First-principles data

WC run on hexagonal TaB2 finished: conventional cell volume (Z = 1) = 27.26 Å³, volume per atom = 9.086 Å³
r²SCAN run on LiMgSb [P63mc] finished: conventional cell volume = 146.0 Å³, number of atoms in the cell = 6, volume per atom = 24.33 Å³